1. Ga2Al2PSb2As (space group C2): PET-OMAD-S (machine-learned potential) conventional cell volume 397.3 Å³, number of atoms in the cell 16, volume per atom 24.83 Å³
2. beta-Mn2V2O7 (space group C2/m): r2SCAN+rVV10 volume of the unit cell 269.4 Å³, number of formula units Z 2
3. CeScSi (space group I4/mmm): DFT-r2SCAN (remark: doubtful: the cell isn't fully relaxed) unit cell volume 296.9 Å³, number of formula units Z 4
4. Ag7In24GeBAs16Se15 (space group Cm): HSEsol unit cell volume (128 atoms) 3478 Å³
5. Cs2SnI4 (space group I4/mmm): r2SCAN+rVV10 unit cell volume (Z = 2) 711.2 Å³
6. NiO2F (space group C222_1): SevenNet-0 (machine-learned potential) volume of the unit cell (Z = 4) 178.6 Å³, volume per atom 11.17 Å³
7. alpha-sodium manganese(III) oxide: DFT-PBEsol (remark: not the ground state) unit cell volume (Z = 2) 86.59 Å³
8. Sr2ZrTiO6 (space group Fm-3m): PBEsol+U cell volume V 522.3 Å³, number of atoms in the cell 40
9. Mg4In4SnTe12 (space group C2): r2SCAN+rVV10 unit-cell volume 1482 Å³, number of formula units Z 2
10. Co2ZnB (space group C2/m): r2SCAN+rVV10 cell volume V 156.8 Å³, number of formula units Z 4
11. RePt8 (space group I4/mmm): DFT-r2SCAN unit cell volume (Z = 2) 273.4 Å³
12. LaBiV2O8 (space group I-4m2): DFT-r2SCAN cell volume (Z = 2) 354.5 Å³
13. MnNi (space group P4/mmm): DFT-PBE volume of the conventional unit cell (2 atoms) 23.42 Å³
14. Hf5SSe8Te (space group Cm): PET-MAD-S 1.6+D3(BJ) (machine-learned potential) unit-cell volume (30 atoms) 761.9 Å³, volume per atom 25.40 Å³
15. Ca2TiGeN4 (space group I-4): vdW-DF-C09 unit cell volume 218.0 Å³, number of formula units Z 2, volume per atom 13.63 Å³
16. NaLuPo2 (space group R-3m): PET-MAD-S 1.6 (machine-learned potential) unit-cell volume (hexagonal axes, Z = 3) 388.0 Å³
17. ordered Sc0.5Al0.5N (space group R-3m): PET-OMat-S (machine-learned potential) cell volume V (hexagonal axes, 24 atoms) 239.7 Å³
18. TaWGeSi3 (space group P4mm): r2SCAN+SOC unit cell volume 86.01 Å³, number of atoms in the cell 6
19. AgSc2AsSe2 (space group I-4m2): DFT-r2SCAN unit cell volume (12 atoms) 333.3 Å³
20. Sn (space group Fm-3m): DFT-r2SCAN conventional cell volume (4 atoms) 109.3 Å³, volume per atom 27.32 Å³
21. Sc2InO (space group R-3m): WC unit-cell volume (hexagonal axes, Z = 3) 197.8 Å³
22. Al2BAs3 (space group Imm2): DFT-HSE06 unit-cell volume (12 atoms) 233.9 Å³
23. Y6As5Se (space group C2/m): DFT-r2SCAN cell volume (Z = 2) 589.4 Å³
24. ordered Cd0.75Hg0.25Se (space group Amm2): DFT-PBEsol volume of the unit cell 455.0 Å³, number of atoms in the cell 16, volume per atom 28.44 Å³